Simulation summary

formula  space group  system  functional  result
Rh2InSn2  Pmmn  -  DFT-r2SCAN  L* 77; color coordinate a* -1; b* value 2; CIELAB chroma 2
Li2HfZrIr2Ge2  P-4m2  193Ir Mössbauer spectrum  DFT-r2SCAN  isomer shift (IS) at the Ir site relative to Ir metal 0.55 mm/s
Ba3Zn4Si4  Immm  -  DFT-r2SCAN  shear modulus of elasticity 37.3 GPa; E 91.2 GPa; lateral contraction ratio ν 0.22; D_calc 4.97 g cm⁻³; bulk modulus B 53.5 GPa; universal elastic anisotropy (AU) 0.25
MgZnAl  Pnma  -  DFT-r2SCAN  average Mg Bader charge 1.55 e; average Zn Bader charge -2.10 e; average Al Bader charge 0.56 e